crystal & symmetry & functional & result \\
\hline
Hf6RuZn5 & Cmmm & DFT (r2SCAN) & nearest neighbours (Hf–Ru) 2.80 Å; nearest neighbours (Hf–Zn) 2.82 Å \\
TiTa2O6 & C2/m & DFT (r2SCAN) & nearest neighbours (Ta–O) 1.93 Å; nearest neighbours (Ti–O) 1.97 Å \\
Na2CePrSe4 & P2/m & r2SCAN+rVV10 & nearest neighbours (Ce–Se) 2.98 Å; nearest neighbours (Pr–Se) 2.98 Å; nearest neighbours (Na–Se) 3.05 Å \\
Ba$_6$RhIr & C2/m, no. 12 & r2SCAN+rVV10 & nearest neighbours (Ba–Ir) 3.03 Å; nearest neighbours (Ba–Rh) 3.05 Å \\
SrAgSbTe3 & P21/m & r2SCAN+rVV10 & nearest neighbours (Ag–Ag) 2.86 Å; nearest neighbours (Ag–Te) 2.89 Å; nearest neighbours (Sb–Te) 2.99 Å; nearest neighbours (Sr–Te) 3.35 Å \\
Li$_4$Fe$_2$Ti$_3$V$_3$O$_{16}$ & P1, no. 1 & r2SCAN+U & nearest neighbours (Li–O) 1.75 Å; nearest neighbours (V–O) 1.86 Å; nearest neighbours (Ti–O) 1.90 Å; nearest neighbours (Fe–O) 2.00 Å \\
CaZnSi & P6$_3$/mmc, no. 194 & DFT (r2SCAN) & nearest neighbours (Zn–Si) 2.40 Å; nearest neighbours (Ca–Si) 3.19 Å; nearest neighbours (Ca–Zn) 3.21 Å \\
Rb2Pt(OH)6 & R-3 & DFT (r2SCAN) & nearest neighbours (O–H) 0.97 Å; nearest neighbours (Pt–O) 2.03 Å; nearest neighbours (Rb–O) 2.86 Å \\
Fe$_2$As$_3$P & Pm, no. 6 & DFT (r2SCAN) & nearest neighbours (Fe–P) 2.26 Å; nearest neighbours (Fe–As) 2.33 Å \\
Sr2In2Ge3 & C2/m & DFT (r2SCAN) & nearest neighbours (Ge–Ge) 2.43 Å; nearest neighbours (In–Ge) 2.72 Å; nearest neighbours (Sr–Ge) 3.17 Å \\
PdSnS & Pca2$_1$, no. 29 & DFT (r2SCAN) & nearest neighbours (Pd–S) 2.50 Å; nearest neighbours (Sn–S) 2.51 Å \\
Sn$_2$Ta$_2$O$_7$ & Fd$\bar{3}$m, no. 227 & DFT (r2SCAN) & nearest neighbours (Ta–O) 1.99 Å; nearest neighbours (Sn–O) 2.30 Å \\